Calculated properties

formula	space group	method	remark	result
tetragonal Nb5Mo	P4/mmm	r²SCAN	-	cell volume V 105.2 Å³; number of atoms in the cell 6
Be2Au	Fd-3m	LDA	-	cell volume (24 atoms) 251.5 Å³
NbTiSe4	Pmn21	r²SCAN	-	unit-cell volume 266.8 Å³; number of atoms in the cell 12
Ge3Si4C3	R3m	r²SCAN	-	unit cell volume (hexagonal axes, Z = 3) 449.3 Å³; volume per atom 14.98 Å³
rhombohedral LiK2BiBr6	R3	HISS	-	unit cell volume (hexagonal axes) 990.2 Å³; number of formula units Z 3
tetragonal LaAu4	I4/mmm	r²SCAN	-	volume of the unit cell (Z = 2) 217.3 Å³; volume per atom 21.73 Å³
Yb2TlGe2	P4/mbm	r²SCAN	-	cell volume 237.1 Å³; number of atoms in the cell 10
tetragonal Na2AlGaTe4	I-42m	PBEsol	-	unit cell volume 445.0 Å³; number of formula units Z 2
monoclinic Cs2Ge2I3Br3	Cm	PET-OMat-S+D3(BJ) (machine-learned potential)	-	unit cell volume 791.8 Å³; number of atoms in the cell 20
trigonal BaSr2Ti2SnO9	P3m1	r²SCAN	-	unit cell volume (15 atoms) 190.8 Å³
monoclinic KLiCdO2	C2/m	vdW-DF-C09	-	volume of the conventional unit cell (Z = 4) 305.3 Å³; volume per atom 15.26 Å³
rhombohedral SrSiF6	R-3	PBEsol	doubtful: it relaxed to a cell whose proportions differ from the given one's by over 8%	unit cell volume (hexagonal axes) 383.5 Å³; number of atoms in the cell 24
rhombohedral BaAlGaB2O7	R3	PET-OMat-S (machine-learned potential)	-	cell volume V (hexagonal axes) 566.0 Å³; number of atoms in the cell 36
cubic RbBiO3	Pm-3m	PBEsol	-	volume of the conventional unit cell 77.33 Å³; number of formula units Z 1; volume per atom 15.47 Å³
cubic ReIr3	Pm-3m	PBE	-	unit-cell volume (Z = 1) 58.12 Å³; volume per atom 14.53 Å³
BaN3Br	P21/m	HSE06	-	unit cell volume (Z = 2) 209.9 Å³; volume per atom 20.99 Å³
rhombohedral In2Ga4AlP7	R3m	GFN1-xTB (tight binding)	-	unit cell volume (hexagonal axes, 42 atoms) 970.4 Å³
hexagonal CeTeH	P63/mmc	MACE-MPA-0 (machine-learned potential)	-	volume of the conventional unit cell 127.6 Å³; number of atoms in the cell 6
antiperovskite Sr3NSb	-	LAK	-	volume of the conventional unit cell 143.4 Å³; number of formula units Z 1; volume per atom 28.68 Å³
orthorhombic CuGe2N3	Cmc21	r2SCANh	-	unit cell volume (24 atoms) 267.8 Å³
rhombohedral Ga2B2N3Sb	R3m	PBEsol	-	unit cell volume (hexagonal axes) 279.9 Å³; number of formula units Z 3
tetragonal La3Th2Ti2N8	I4mm	r²SCAN	-	cell volume 463.5 Å³; number of formula units Z 2
triclinic ZrSnGe2O8	P-1	vdW-DF-cx	-	volume of the conventional unit cell 124.0 Å³; number of atoms in the cell 12
stannite-type Cu2ZnSnSe4	-	r²SCAN	-	conventional cell volume (16 atoms) 369.7 Å³
hexagonal GaTe	P63/mmc	PBEsol+D3	-	cell volume (Z = 4) 232.0 Å³; volume per atom 28.99 Å³
PtIn6Ga2O8	Fm-3m	r2SCAN+rVV10	-	unit cell volume 999.6 Å³; number of formula units Z 4; volume per atom 14.70 Å³
tetragonal Ti2CS2	I4/mmm	r2SCAN+rVV10	-	volume of the conventional unit cell (10 atoms) 177.2 Å³; volume per atom 17.72 Å³
Rb2NaInBr4	P2/m	r²SCAN	-	unit cell volume (Z = 1) 291.8 Å³
monoclinic Bi2AlS4Cl	C2/m	HSE06+D3	-	unit cell volume 334.6 Å³; number of atoms in the cell 16
tetragonal NiCo2Ga3	P4/mmm	PBEsol	-	cell volume 69.62 Å³; number of formula units Z 1; volume per atom 11.60 Å³
tetragonal YPd5Al2	I4/mmm	MACE-MPA-0 (machine-learned potential)	-	cell volume (16 atoms) 257.0 Å³; volume per atom 16.06 Å³
trigonal SnSbTe	P-3m1	r2SCAN+rVV10	-	unit cell volume (Z = 2) 182.2 Å³